Calculated properties

[r²SCAN] HfZr3O8 (C2/m): Zr-site bond length averaged over the 6 nearest neighbours = 2.107 angstrom